{"compound": "tetragonal La₂CoO₄", "space_group": "I4/mmm", "method": "r2SCAN meta-GGA", "shear modulus [GPa]": 71, "Young's modulus of elasticity [GPa]": 185}
{"compound": "cubic ordered Mg₀.₁₂₅Zn₀.₈₇₅Se", "space_group": "F4̄3m", "method": "r2SCAN meta-GGA", "peak electromechanical coupling k² of the shear thickness mode [%]": 0.0, "maximum effective transverse piezoelectric stress constant of a clamped thin film [C/m2]": 0.03, "largest energy harvesting figure of merit e_31,f²/ε [GPa]": 0}
{"compound": "rhombohedral Cs₂RbK₂CuSb₂", "space_group": "R3̄m", "method": "r2SCAN + SOC", "SOC-induced valence-band spin splitting [meV]": 0.00, "linear spin-splitting coefficient for holes [eV Å]": 0.00, "conduction-band spin splitting Δ_c [meV]": 0.00, "CB spin-splitting coefficient α [eV Å]": 0.00}
{"compound": "triclinic C₂₀H₁₆N₄O₁₆Yb₂", "space_group": "P1̄", "method": "r2SCAN+rVV10", "effective density of states for holes at T = 300 K [cm^-3]": 3.8e+20, "spacing between the uppermost valence band and the next one of like spin [eV]": 0.15}